Computed values

According to r²SCAN+rVV10, ZrSnSe3 in Pnma has a Vzz(Zr) of -1.96 ×10²¹ V/m², a η of the EFG at Zr of 0.29, a magnitude of CQ(Zr) of 8.34 MHz, a highest-frequency Zr NQR line of 2.46 MHz, a Vzz(Sn) of -10.1 ×10²¹ V/m² and a η of the EFG at Sn of 0.58.

At the r²SCAN level, Cs2 F6 Ir1 Na1 in #166 shows a formation energy relative to the convex hull of 0.0 meV atom⁻¹, an E_coh of 4.02 eV/atom, a density ρ of 5.66 g/cm3 and a formation energy per atom including spin-orbit coupling of -2.552 eV/atom.

At the rev-vdW-DF2 level, BaLaGa4 in P6/mmm shows a heat of formation of -0.62 eV/atom.

At the r²SCAN level, C3 Sc1 W2 Y1 in #8 shows a DOS at EF with SOC of 0.22 per eV per atom and an E_coh with spin-orbit coupling of 7.02 eV/atom.